Calculated properties

V₆NiGe (No. 200)
functional: LDA
net magnetic moment μ: 0.0 μB per atom

Mo₂RhB₂ (No. 71)
functional: r²SCAN
formation energy per atom: -0.4 eV per atom

PdTeSe (No. 31)
functional: r²SCAN
Pd-4d N(EF) per eV per Pd atom: 0.43
Te-5s N(EF) per eV per Te atom: 0.024
Te-5p N(EF) per eV per Te atom: 0.49
Se-4p N(EF) per eV per Se atom: 0.31

aluminum selenate (Al₂(SeO₄)₃) (No. 148)
functional: r²SCAN
first-neighbor distance r(Se–O): 1.62 Å
first-neighbor distance r(Al–O): 1.88 Å

AgBi₂O₄ (No. 130)
functional: r²SCAN
highest lattice vibrational frequency: 569 1/cm
centroid of the phonon DOS: 263 1/cm
Debye characteristic temperature from the first moment of the phonon spectrum: 504 K
width of the largest phonon bandgap: 0 1/cm
E_ZPE: 48.8 meV/atom
specific isochoric heat capacity cv at T = 298 K: 0.251 J/g·K

magnesium carbonate (MgCO₃) (No. 150)
functional: r²SCAN
powder SHG coefficient: 0.42 pm/V
largest second-harmonic generation d coefficient for all-parallel polarisations: 0.60 pm/V
Miller's ratio: 0.093 pm/V

SrMg₂Ir (No. 63)
functional: r²SCAN
total DOS at the Fermi energy calculated with SOC: 0.50 per eV per atom

titanium carbide (100) (Fm3̄m) on a magnesium orthosilicate (100) (Pnma) substrate
functional: r2SCAN+rVV10 with HSE06 band edges
remark: this method failed a lab check: a barrier's change between two metals on one substrate
n-SBH: 3.60 eV
p-SBH: 3.18 eV

HfRhIrCu (No. 47)
functional: r²SCAN
unscreened plasma frequency: 4.25 eV
rms Fermi velocity ⟨v_F²⟩^(1/2): 3.27 ×10⁵ m/s
ρλ: 10.4 ×10⁻¹⁶ Ω m²
smallest principal plasma frequency: 3.24 eV
largest principal plasma frequency: 4.94 eV
best-axis ρλ: 7.98 ×10⁻¹⁶ Ω m²

CaAg₂Zn₁₀ (No. 69)
functional: r²SCAN
Zn–Zn nearest-neighbor distance: 2.55 Å
first-neighbor distance r(Ag–Zn): 2.64 Å
first-neighbor distance r(Ca–Zn): 3.16 Å

In in place of Ge or Si at the interface of Si0.75Ge0.25 on Si(001), 1.69×10¹⁴ per cm²
functional: r²SCAN
remark: the alloy is an ordered stand-in
total energy with the impurity replacing Si in the interior of Si minus that with it at the main interface site: 0.15 eV
substitutional dopant energy in the sixth silicon atomic layer from the interface, referenced to the primary interface site: 0.15 eV
dopant energy on the Si lattice site in the third Si atomic layer from the interface, relative to the primary interface site: 0.11 eV
dopant energy on the Si lattice site in the second Si atomic layer from the interface, relative to the primary interface site: 0.10 eV
relative energy E_rel on a lattice site in the 1st atomic plane of Si (main interface site taken as zero): 0.12 eV
impurity energy on the Si sublattice in the first atomic plane of Si₀.₇₅Ge₀.₂₅, referenced to the principal interfacial site: 0.04 eV

CuCrF₆ (No. 148)
functional: r2SCAN+U shifted to the HSE06 gap
no(589 nm): 2.30
nc(589 nm): 2.51

calcium zirconate (010) (Pnma) on top of tungsten carbide (101̄0) (P6̄m2)
functional: r2SCAN+rVV10
remark: this method missed its lab check
out-of-plane high-frequency dielectric constant of the film: 4.23

amorphous Si62Al20K13Zr5 oxide
functional: r²SCAN
remark: a learned potential made the glass
dielectric constant κ (static): 5.518

Ce6CoBr10 (P-1)
functional: r2SCAN+rVV10
mean atoms-in-molecules (AIM) basin volume for Ce: 23.3 Å^3
mean atoms-in-molecules (AIM) basin volume for Co: 28.6 Å^3
mean atoms-in-molecules (AIM) basin volume for Br: 39.1 Å^3

lithium arsenate (Li₃AsO₄) (No. 121)
functional: PBEsol
remark: doubtful
hole effective mass mh* harmonically averaged over directions: 7.040 m_0

Zr₂TiO₆ (No. 189)
functional: HSE06
theoretical lowest direct bandgap: 2.80 eV

Pt₃Ga contact to cadmium sulfide (0001)
functional: r²SCAN
interface energy E_int: 1.11 J/m^2

TaW₂Mo (No. 225), Vac(Mo)[0], 32 atoms per supercell, pure elements as reference
functional: AM05
remark: doubtful: it includes the strain energy of another functional's geometry
energy of formation: 5.5 eV

triuranium octoxide (U₃O₈) (No. 63)
functional: r2SCAN+rVV10
calculated density: 8.34 g/cm3
energy relative to competing phases: -4 meV/atom
cohesive energy per atom: 7.15 eV per atom
observed: density = 8.32 g/cm³ (β)

rhombohedral UCaO₄, Vac(Ca)[0], supercell of 24 atoms
functional: r²SCAN
theoretical largest Eg near the Fermi energy: 2.066 eV
theoretical highest occupied to lowest unoccupied eigenvalue gap: 0.038 eV

La7PBr12 (R-3)
functional: r2SCAN+rVV10
single-crystal elastic constant C15: -2.8 GPa

La₄GaSiN (No. 63)
functional: r²SCAN
optical reflectivity R at 450 nm: 43 %
optical reflectivity R at 550 nm: 46 %
optical reflectivity R at 633 nm: 45 %
optical reflectivity R at 650 nm: 45 %

Sr₇CrTa₄V₄O₂₄ (No. 35)
functional: r2SCAN+U
bulk modulus B0: 164 GPa

Mn₆Mo₂W (No. 69)
functional: PBEsol
net magnetic moment μ: 0.8 μB per atom

Rb₂LiCmI₆ (No. 225)
functional: r2SCAN+rVV10 shifted to the HSE06 gap
direct optical absorption onset E_onset at 10 μm⁻¹: 5.04 eV
linear absorption coefficient (direct transitions, 589 nm): 0.00 per μm
η_max of an ideal 0.5 μm thick solar cell (direct transitions only): 0.0 %

YAgSe₂ (No. 113)
functional: HSE06
theoretical lowest direct bandgap: 1.83 eV
theoretical Eg^SOC: 1.82 eV

Sr₂BeUS₅ (No. 36)
functional: r2SCAN shifted to the HSE06 gap
theoretical E_onset − Eg: 0.10 eV
direct optical absorption onset E_onset at 10 μm⁻¹: 2.50 eV

Ag₃VSe₄ (No. 215)
functional: r2SCAN and r2SCAN+rVV10
remark: signs depend on the cell's orientation
clamped-ion electro-optic coefficient r41: -0.38 pm/V

Ba₃MgSn₂ (No. 72)
functional: r²SCAN
effective mass of electrons: 0.36 m_0

Ge2SiSe6 (C2/c)
functional: r2SCAN+rVV10 shifted to the HSE06 gap
refractive index (589 nm, 13° from c): 2.88
RI at 589 nm (along b): 3.04
n (λ = 589 nm, E at 12° to a): 3.07

Fe3Co4Ge2 (P-3m1)
functional: r²SCAN
formation energy per atom: -0.2 eV per atom